DFT results

wurtzite InN (No. 186), (0001) in-plane biaxial strain of +3% / PBEsol / strain normal to the (0001) plane: -2.499 %
TiV3O6 (No. 146), (0001) in-plane biaxial strain of -0.5% / PBEsol / strain normal to the (0001) plane: 0.547 %
wurtzite GaN (P63mc), -1% biaxial strain in the (0001) plane / PBEsol (remark: doubtful) / strain normal to the (0001) plane: 0.513 %
SbVSe4 (P63/mmc), -2.4% biaxial strain in the (0001) plane / PBE+D3(BJ) / strain normal to the (0001) plane: 3.022 %
ScGeSbTe4 (No. 160), (0001) in-plane biaxial strain of +1% / r2SCAN+rVV10 / strain normal to the (0001) plane: -1.022 %
IrAl3 (No. 194), (0001) in-plane biaxial strain of -1.5% / r2SCAN / strain normal to the (0001) plane: 0.434 %
Ni3In2PBr (R3m), -1% biaxial strain in the (0001) plane / PBEsol / strain normal to the (0001) plane: 0.749 %
wurtzite AlN (No. 186), (0001) in-plane biaxial strain of -1.5% / PBEsol / strain normal to the (0001) plane: 0.872 %
graphite (C) (No. 194), (0001) in-plane biaxial strain of +1% / rev-vdW-DF2 / strain normal to the (0001) plane: 0.171 %